Simulation summary

PBEsol+DMFT gives TaMoCSe2 [P3m1] a γ of 4.680 mJ/(mol K²).
PBEsol+DMFT gives the (110) face of CoNi2Cu2Al5 [P4mm] (film 4.1 angstroms in thickness) a γ of 12.54 mJ/(mol K²).
PBEsol+DMFT gives the (100) face of SrIrNiSb2 [P4/nmm] (film 6.8 angstroms in thickness) a γ of 12.750 mJ/(mol K²).
PBEsol+DMFT predicts that ScTiGe [P4/nmm] has a γ of 7.380 mJ/(mol K²).
PBEsol+DMFT predicts that CoLi7 [Fm-3m] (remark: not the ground state) has a γ of 54.920 mJ/(mol K²).
PBEsol+DMFT gives VTaS4 [P-1] a γ of 21.660 mJ/(mol K²).
PBEsol+DMFT gives CrMo3Ru2 [R-3m] (+2.4% biaxial strain in the (11-20) plane) a γ of 9.330 mJ/(mol K²).
PBEsol+DMFT predicts that PrCuO3 [R-3c] (+1.12% shear deformation between [11-20] and [0001]) has a γ of 4.185 mJ/(mol K²).
PBEsol+DMFT gives CaCuO2 [P4/mmm] ((110) biaxial strain, ε = -0.8%) a γ of 3.796 mJ/(mol K²).
PBEsol+DMFT gives Sc2IrPd [Cmmm] a γ of 4.404 mJ/(mol K²).
PBEsol+DMFT predicts that Zr15Ru [Pm-3m] has a γ of 47.70 mJ/(mol K²).
PBEsol+DMFT gives Ni3Co7 [C2/m] a γ of 208.6 mJ/(mol K²).
PBEsol+DMFT predicts that MgPd5 [Cmmm] has a γ of 10.632 mJ/(mol K²).
PBEsol+DMFT gives Ti2LiSb3 [P-4m2] a γ of 14.898 mJ/(mol K²).
PBEsol+DMFT gives TiBi4 [Ibam] a γ of 8.635 mJ/(mol K²).
PBEsol+DMFT gives MnNbZn4 [F-43m] a γ of 6.390 mJ/(mol K²).
PBEsol+DMFT gives ZrV5Ga2N2 [Amm2] a γ of 26.30 mJ/(mol K²).
PBEsol+DMFT gives the (001) face of ScNiAl2 [Cmcm] (film 6.6 angstroms in thickness) a γ of 8.556 mJ/(mol K²).
PBEsol+DMFT gives Ir4Pt4CuNi5 [P-1] a γ of 69.62 mJ/(mol K²).
PBEsol+DMFT predicts that Ta2Co3Al [Cmmm] has a γ of 20.196 mJ/(mol K²).
PBEsol+DMFT predicts that the (001) face of Y2FeC2 [C2/m] (film 11.3 angstroms in thickness) has a γ of 26.780 mJ/(mol K²).
PBEsol+DMFT gives Hf4FeCu3 [P4/mmm] a γ of 31.864 mJ/(mol K²).
PBEsol+DMFT gives VNiSi [Pnma] ([001] axis strained uniaxially by -2.4%) a γ of 8.109 mJ/(mol K²).
PBEsol+DMFT gives Ca2Ni2O5 [P4/mmm] ((110) biaxial strain, ε = +3.6%) (remark: doubtful: differences from other cells or methods may come from unequal k-meshes, smearings or other settings) a γ of 24.336 mJ/(mol K²).